First-principles data

| crystal | symmetry | functional | result |
|---|---|---|---|
| Zr3TiSe2Te6 | P2/m | HSE06+D3(BJ) | cell volume 313.3 Å³; number of formula units Z 1; volume per atom 26.11 Å³ |
| tetragonal Zr4NbGa3 | I4/mcm | PBE | cell volume (32 atoms) 620.5 Å³ |
| orthorhombic TiSi2C3 | Imm2 | PBEsol | cell volume (Z = 2) 134.2 Å³; volume per atom 11.18 Å³ |
| LaIrSn | P-62m | r2SCAN | cell volume 207.5 Å³; number of formula units Z 3 |